Ga2Ag2TeSe3 in C2, No. 5, missing gallium atom, in the growth that favours it most by r2SCAN+rVV10 with HSE06 band edges (remark: further charges may be stable) -> defect formation energy at the valence band maximum (q = +3) 2.34 eV, defect formation energy at the valence band maximum (q = +2) 2.33 eV, defect formation energy at the valence band maximum (q = +1) 2.42 eV, defect formation energy at the valence band maximum (q = 0) 2.48 eV, defect formation energy at the valence band maximum (q = -3) 4.46 eV